Computed values

At the PW91 level, MgAl2ZrO6 (P4/mmm, No. 123) shows a unit cell volume of 97.81 Å³ and a number of atoms in the cell of 10.
According to PET-OMat-S (machine-learned potential), Ru2AgCu3 (Amm2, No. 38) has a unit cell volume of 165.0 Å³ and a number of formula units Z of 2.
According to r2SCAN+SOC, Ag2BiAsO6 (C2, No. 5) has a unit cell volume (Z = 2) of 274.6 Å³.
At the PET-OMat-S (machine-learned potential) level, In4NAs3 (Pmm2) shows a unit cell volume of 204.8 Å³ and a number of atoms in the cell of 8.